| Formula | Symmetry | System | Method | Remark | Result |
|---|---|---|---|---|---|
| hexagonal BaPd$_2$Al$_9$ | P6/mmm | - | r2SCAN | - | nearest neighbours (Pd–Al) 2.35 Å; nearest neighbours (Ba–Al) 3.59 Å |
| trigonal PoS$_2$ | P$\bar{3}$m1 | - | HSE06+D3 | - | volume 24.5 Å³ per atom |
| MgGe2O5 | P-1 | at 300 K | r2SCAN | - | median free path (heat carriers) 36 nm; median speed (heat carriers) 3.9 km/s; median lifetime (heat carriers) 9.1 ps |
| C15H13FN2O | P21 | - | r2SCAN+rVV10 | - | energy above hull 224 meV/atom; cohesive energy 5.12 eV/atom; density 1.40 g/cm³ |
| Na2UO2(P2O7) | Pna21 | - | r2SCAN | - | elastic constant (C11) 132 GPa; elastic constant (C12) 38.6 GPa; elastic constant (C13) 34.6 GPa; elastic constant (C22) 87.3 GPa; elastic constant (C23) 17.0 GPa; elastic constant (C33) 148 GPa |
| gamma-Sr$_2$GeSe$_4$ | - | - | ensemble Monte Carlo (on r2SCAN's valleys corrected by HSE06) | - | mean velocity of electrons over their first 50 nm at 20 kV/cm 0.14 10⁷ cm/s; drift velocity of electrons at 20 kV/cm 0.142 10⁷ cm/s |
| (210)-oriented cubic TaRu$_3$B surface | Pm$\bar{3}$m | - | r2SCAN | - | surface energy 2.78 J/m² |
| monoclinic YCoGaTe$_5$ | C2/m | - | r2SCAN+rVV10 | the magnetic order is undecided | magnetic moment 0.03 μB per atom |
| monoclinic Au$_8$Zn$_3$ | C2/m | - | r2SCAN | - | elastic Debye temperature 178.0 K |
| Ni$_2$Si$_{0.625}$Ge$_{0.375}$O$_4$ | Fd$\bar{3}$m | substitutionally disordered alloy | r2SCAN+U | - | volume 9.6 Å³ per atom |
| monoclinic Y$_6$Pd$_2$N | P2$_1$/c | - | r2SCAN | - | magnetic moment 0.09 μB per atom |
| LaB3O6 | C2/c | - | r2SCAN | - | hole Frohlich coupling 5.60; mean longitudinal polar phonon 70 meV |
| trigonal SrBi$_2$O$_6$ | P$\bar{3}$1m | - | HSE06 | - | lowest optical phonon at the zone centre (negative if imaginary) 88.18 cm⁻¹ |
| Ba8Ru3N8 | C2/m | - | HSE06 | - | sizes of the largest moments within atomic spheres (Ru) 0.66 μB; sizes of the largest moments within atomic spheres (N) 0.18 μB |
| hexagonal BaAuSn | P$\bar{6}$m2 | - | r2SCAN | - | formation energy -0.78 eV per atom |
| monoclinic Nb$_2$NiAs | P2$_1$/m | - | r2SCAN | - | elastic constant (C46) -20.1 GPa |
| tetragonal Sc$_2$ZrAg$_3$ | P4/mmm | - | MN15-L | - | density of states within about 0.2 eV of the Fermi level 1.020 states/eV per atom |
| triclinic calcium triphosphide | P$\bar{1}$ | n-type carriers | HSE06 + spin-orbit coupling | - | highest power factor over relaxation time (300 K) 1.8 ×10¹⁰ W/(m K² s); highest power factor over relaxation time (600 K) 5.2 ×10¹⁰ W/(m K² s); highest power factor over relaxation time (900 K) 13 ×10¹⁰ W/(m K² s) |
| trigonal SrCa$_2$Se$_3$ | P$\bar{3}$m1 | point defect H$_{\mathrm{i}}$, at the defect's most favorable μ limit | r2SCAN+rVV10 with HSE06 band edges | - | formation energy with Fermi level in mid gap 2.09 eV |
| monoclinic Ag$_2$GeSbTe$_4$ | P2/m | - | r2SCAN+rVV10 | - | elastic constant (C46) 11.7 GPa |
| tetragonal Cs$_2$Ba$_2$BiSb | P$\bar{4}$m2 | - | r2SCAN | - | electron effective mass 0.24 electron masses |
| tetragonal Ti$_2$Ta$_2$Rh | I4/mmm | - | r2SCAN | - | mean Bader charge (Ti) 1.16 e; mean Bader charge (Ta) -0.39 e; mean Bader charge (Rh) -1.55 e |
| Ti2GeN | R-3m | - | PET-OMAD-S (machine-learned potential) | - | volume 12.7 Å³ per atom |
| monoclinic (NO$_2$)BF$_4$ | P2$_1$/c | - | r2SCAN+rVV10 | - | energy above hull 0.0 meV/atom; cohesive energy 4.43 eV/atom; density 2.34 g/cm³ |